{"formula": "trigonal PdSeTe", "sg": "P3m1, trigonal", "xc": "rev-vdW-DF2", "volume of the conventional unit cell [Å³]": 66.51, "number of formula units Z": 1}
{"formula": "orthorhombic AlLa3O6", "sg": "Cmc2_1, orthorhombic", "xc": "DFT-HSE06", "volume of the conventional unit cell (Z = 4) [Å³]": 618.8, "volume per atom [Å³]": 15.47}
{"formula": "orthorhombic C2H4S2", "sg": "Pna2_1, orthorhombic", "xc": "r²SCAN+D3(BJ)", "volume of the conventional unit cell [Å³]": 438.3, "number of atoms in the cell": 32}
{"formula": "LiNbO3-type magnesium metatitanate", "xc": "DFT (LDA)", "volume of the conventional unit cell (hexagonal axes) [Å³]": 295.6, "number of atoms in the cell": 30}
{"formula": "tetragonal Fe31Pd32Rh", "sg": "I4/mmm, tetragonal", "xc": "DFT-r2SCAN", "volume of the conventional unit cell [Å³]": 1759, "number of atoms in the cell": 128, "volume per atom [Å³]": 13.74}
{"formula": "Ba2IrNiO6", "sg": "Fm-3m", "xc": "CHGNet 0.3.0 (machine-learned potential)", "volume of the conventional unit cell [Å³]": 544.3, "number of formula units Z": 4, "volume per atom [Å³]": 13.61}
{"formula": "millerite (nickel monosulfide)", "xc": "DFT (LDA)", "volume of the conventional unit cell (hexagonal axes) [Å³]": 230.6, "number of atoms in the cell": 18}
{"formula": "orthorhombic O5RhSr2", "sg": "Pna2_1, orthorhombic", "xc": "DFT-r2SCAN", "volume of the conventional unit cell (32 atoms) [Å³]": 427.8}
{"formula": "orthorhombic AuCu2Sn", "sg": "Pmmn, orthorhombic", "xc": "DFT-PBEsol", "volume of the conventional unit cell [Å³]": 123.3, "number of formula units Z": 2}
{"formula": "tetragonal CuLiN2Pb", "sg": "P-4m2, tetragonal", "xc": "DFT-PBEsol", "volume of the conventional unit cell [Å³]": 64.00, "number of atoms in the cell": 5}
{"formula": "LaZr2Ir2", "sg": "I4/mmm", "xc": "DFT-HSE06", "volume of the conventional unit cell [Å³]": 226.6, "number of atoms in the cell": 10}
{"formula": "hexagonal ordered AgMg1.5Zn0.5", "sg": "P6_3/mmc, hexagonal", "xc": "DFT (LDA)", "volume of the conventional unit cell [Å³]": 209.7, "number of atoms in the cell": 12}
{"formula": "Cd3HgSeTe3", "sg": "R3m", "xc": "Stillinger-Weber (force field)", "volume of the conventional unit cell (hexagonal axes) [Å³]": 775.3, "number of formula units Z": 3, "volume per atom [Å³]": 32.31}
{"formula": "hexagonal bismuth arsenide", "sg": "P6_3mc, hexagonal", "xc": "DFT-PBE", "volume of the conventional unit cell [Å³]": 142.6, "number of formula units Z": 2}
{"formula": "cubic perovskite rubidium calcium hydride", "xc": "DFT-r2SCAN", "volume of the conventional unit cell [Å³]": 92.00, "number of atoms in the cell": 5, "volume per atom [Å³]": 18.40}
{"formula": "LaHfNbO6", "sg": "P312", "xc": "DFT-PBE", "volume of the conventional unit cell [Å³]": 131.0, "number of atoms in the cell": 9, "volume per atom [Å³]": 14.56}
{"formula": "rhombohedral CdHgSeTe", "sg": "R3m, rhombohedral", "xc": "DFT (LDA)", "volume of the conventional unit cell (hexagonal axes) [Å³]": 738.1, "number of formula units Z": 6}
{"formula": "monoclinic CoPtSi4Ti2", "sg": "Pm, monoclinic", "xc": "DFT-PBEsol", "volume of the conventional unit cell [Å³]": 111.5, "number of formula units Z": 1, "volume per atom [Å³]": 13.94}
{"formula": "rhombohedral MoS6V2", "sg": "R-3, rhombohedral", "xc": "SCAN+rVV10", "volume of the conventional unit cell (hexagonal axes, 27 atoms) [Å³]": 468.6}
{"formula": "tetragonal NSiTi", "sg": "I-4m2, tetragonal", "xc": "DFT-r2SCAN", "volume of the conventional unit cell (12 atoms) [Å³]": 135.2}
{"formula": "orthorhombic B4CdH16Mg", "sg": "Cmm2, orthorhombic", "xc": "DFT-r2SCAN", "volume of the conventional unit cell [Å³]": 393.7, "number of formula units Z": 2}
{"formula": "Hf", "sg": "Fm-3m", "xc": "DFT-PBEsol", "volume of the conventional unit cell [Å³]": 85.75, "number of atoms in the cell": 4}
{"formula": "orthorhombic SSeSn2", "sg": "Pmn2_1, orthorhombic", "xc": "PET-MAD-S 1.6 (machine-learned potential)", "remark": "doubtful: it relaxed to a cell whose proportions differ from the given one's by over 8%", "volume of the conventional unit cell [Å³]": 214.1, "number of formula units Z": 2}
{"formula": "monoclinic C2N4O4S3", "sg": "C2/c, monoclinic", "xc": "PET-OMAD-S+D3(BJ) (machine-learned potential)", "volume of the conventional unit cell [Å³]": 759.6, "number of formula units Z": 4}
{"formula": "rhombohedral AlGa3P5Sb", "sg": "R3m, rhombohedral", "xc": "PET-MAD-S 1.6 (machine-learned potential)", "volume of the conventional unit cell (hexagonal axes) [Å³]": 663.5, "number of formula units Z": 3}
{"formula": "orthorhombic GeLi8O8Si", "sg": "Amm2, orthorhombic", "xc": "DFT-PBE", "volume of the conventional unit cell [Å³]": 343.5, "number of formula units Z": 2}
{"formula": "triclinic HfInTe5Y", "sg": "P1, triclinic", "xc": "r²SCAN+rVV10", "volume of the conventional unit cell (64 atoms) [Å³]": 2205}
{"formula": "triclinic O2P2Te", "sg": "P1, triclinic", "xc": "r²SCAN+rVV10", "volume of the conventional unit cell [Å³]": 1330, "number of atoms in the cell": 70}
{"formula": "orthorhombic Ag2SSiTe2", "sg": "Cmc2_1, orthorhombic", "xc": "PET-MAD-S 1.6 (machine-learned potential)", "volume of the conventional unit cell (24 atoms) [Å³]": 641.6}
{"formula": "tetragonal CsF4Tl", "sg": "P4/mmm, tetragonal", "xc": "r²SCAN+rVV10", "volume of the conventional unit cell (6 atoms) [Å³]": 127.0, "volume per atom [Å³]": 21.17}
{"formula": "trigonal GaSeTeTl", "sg": "P3m1, trigonal", "xc": "PBE+D3(BJ)", "volume of the conventional unit cell (Z = 4) [Å³]": 480.1}
{"formula": "rhombohedral MgRu2ScY4", "sg": "R-3m, rhombohedral", "xc": "PET-OMat-S (machine-learned potential)", "volume of the conventional unit cell (hexagonal axes, Z = 3) [Å³]": 547.4}